Calculated properties

| Compound | Symmetry | Case | Method | Remark | Transition level above valence band (+2/0) [eV] | Transition level below conduction band (+2/0) [eV] | Transition level above valence band (0/-2) [eV] | Transition level below conduction band (0/-2) [eV] |
|---|---|---|---|---|---|---|---|---|
| beta-GeSe$_{2}$ | P2$_{1}$/c | vacancy on the Ge sublattice, reduced coordinates (0.17, 0.15, 0.28), position 4e | HSE | further charges may be stable | 0.16 | 2.35 | 2.19 | 0.33 |